Simulation summary

Q: What does r2SCAN give for KTlReF6 (space group P-31c, no. 163)?
A: The absolute value of the spin moment μS at the Re site (SOC included) is 1.45 Bohr magnetons and the total spin magnetic moment with spin-orbit coupling is 2.94 μB per formula unit.

Q: What does r2SCAN give for YU2N2S3 (space group I4/mmm)?
A: The absolute value of the spin moment μS at the U site (SOC included) is 1.17 Bohr magnetons and the total spin magnetic moment with spin-orbit coupling is 2.62 μB per formula unit.

Q: What does r2SCAN give for Ni5Rh2Ir (space group I4/mmm, no. 139)?
A: The absolute value of the spin moment μS at the Rh site (SOC included) is 0.69 Bohr magnetons, the absolute value of the spin moment μS at the Ir site (SOC included) is 0.50 Bohr magnetons and the total spin magnetic moment with spin-orbit coupling is 5.73 μB per formula unit.

Task: estimate the r2SCAN result for Ca3MnTa3N8 (space group R-3m, no. 166).
Answer: absolute value of the spin moment μS at the Mn site (SOC included) 2.71 Bohr magnetons

Q: What does r2SCAN give for K2CmF7 (space group C2/c, no. 15)?
A: The absolute local spin moment on curium including SOC is 4.81 Bohr magnetons and the total spin magnetic moment with spin-orbit coupling is 4.81 μB per formula unit.

Task: estimate the r²SCAN+rVV10 result for K2OsBr6 (space group C2/m).
Answer: absolute value of the spin moment μS at the Os site (SOC included) 1.13 Bohr magnetons

Task: estimate the r²SCAN+U+rVV10 result for Cs3CoI5 (space group Pnma).
Answer: absolute value of the spin moment μS at the Co site (SOC included) 2.58 Bohr magnetons

Q: What does r2SCAN give for TlCr3V2S8 (space group Cm, no. 8)?
A: The absolute value of the spin moment μS at the Cr site (SOC included) is 2.68 Bohr magnetons.

Task: estimate the r2SCAN result for CrNi3Ir (space group P21/m).
Answer: absolute value of the spin moment μS at the Cr site (SOC included) 2.54 Bohr magnetons and absolute value of the spin moment μS at the Ir site (SOC included) 0.55 Bohr magnetons

Q: What does r²SCAN+rVV10 give for PbInNpCl6 (space group P-31c, no. 163)?
A: The absolute value of the spin moment μS at the Np site (SOC included) is 3.55 Bohr magnetons and the total spin magnetic moment with spin-orbit coupling is 3.87 μB per formula unit.

Q: What does r²SCAN+rVV10 give for Na3UTe4 (space group P2/c)?
A: The absolute value of the spin moment μS at the U site (SOC included) is 1.52 Bohr magnetons.

Q: What does r2SCAN give for Ta2Fe3Ru (space group P63/mmc, no. 194)?
A: The absolute value of the spin moment μS at the Fe site (SOC included) is 2.50 Bohr magnetons.

Q: What does r2SCAN give for Li3Pu2ZrS6 (space group C2/m)?
A: The absolute value of the spin moment μS at the Pu site (SOC included) is 4.65 Bohr magnetons, the absolute value of the spin moment μS at the Zr site (SOC included) is 0.29 Bohr magnetons and the total spin magnetic moment with spin-orbit coupling is 10.69 μB per formula unit.

Task: estimate the r2SCAN result for Y4FeBi (space group C2/c, no. 15).
Answer: absolute value of the spin moment μS at the Y site (SOC included) 0.28 Bohr magnetons and absolute value of the spin moment μS at the Fe site (SOC included) 2.54 Bohr magnetons

Task: estimate the r²SCAN+U result for Zn2MnWO6 (space group R3).
Answer: absolute value of the spin moment μS at the Mn site (SOC included) 4.16 Bohr magnetons

Q: What does r2SCAN give for FePtCu (space group P21/m)?
A: The absolute value of the spin moment μS at the Fe site (SOC included) is 3.18 Bohr magnetons, the absolute value of the spin moment μS at the Pt site (SOC included) is 0.29 Bohr magnetons and the total spin magnetic moment with spin-orbit coupling is 3.34 μB per formula unit.